Ba5Mo2O10 (barium molybdenum oxide) in No. 9 | r²SCAN+U | unit-cell volume (Z = 4) 1141 Å³ | volume per atom 16.78 Å³
A15 Nb3Sn in No. 223 | LDA | volume of the unit cell 142.3 Å³ | number of atoms in the cell 8
Sr2TiNbO6 (strontium titanium niobium oxide) in No. 123 | PBE | unit-cell volume (Z = 1) 128.6 Å³
SnSi3 (tin silicide) in No. 42 | PBEsol | volume of the unit cell 392.5 Å³ | number of formula units Z 4 | volume per atom 24.53 Å³
Sn2NbTe6 (tin niobium telluride) in No. 10 | r²SCAN+rVV10 | cell volume 568.8 Å³ | number of atoms in the cell 18 | volume per atom 31.60 Å³
La3Pt2Sn7 intermetallic in No. 65 | r2SCAN | cell volume V (24 atoms) 626.6 Å³
Mg2Pd3Cu intermetallic in No. 164 | r2SCAN | volume of the conventional unit cell 87.78 Å³ | number of formula units Z 1
Hf4InC2Se in No. 187 | r2SCAN | cell volume V 133.9 Å³ | number of atoms in the cell 8 | volume per atom 16.74 Å³
Ag2HgGeTe4 in No. 82 | PET-OMAD-S (machine-learned potential) | volume of the conventional unit cell (Z = 2) 504.0 Å³ | volume per atom 31.50 Å³
cubic CaZrO3 in Pm-3m | SCAN | cell volume V 69.35 Å³ | number of formula units Z 1 | volume per atom 13.87 Å³
InAlTe2 (indium aluminum telluride) in No. 166 | PET-MAD-S 1.6 (machine-learned potential) | unit cell volume (hexagonal axes) 343.2 Å³ | number of formula units Z 3
BaZn2Sb2 in Pnma | r²SCAN+rVV10 | cell volume (Z = 4) 547.6 Å³
In2AlAsSb2 in P3m1 | PET-OMat-S (machine-learned potential) | cell volume 191.9 Å³ | number of formula units Z 1
Mg3V2O8 (magnesium vanadium oxide) in No. 12 | r2SCAN | conventional cell volume 283.4 Å³ | number of formula units Z 2
La3FeGe2 in Pnma | r2SCAN | unit cell volume 647.3 Å³ | number of formula units Z 4
CuIn3P2Te2 in No. 115 | PBEsol | unit-cell volume 219.7 Å³ | number of atoms in the cell 8 | volume per atom 27.46 Å³